Computed values

With r²SCAN, we obtain for Pt2MgSc3 [Pmc2_1] a magnetic moment of 0.00 μB per formula unit.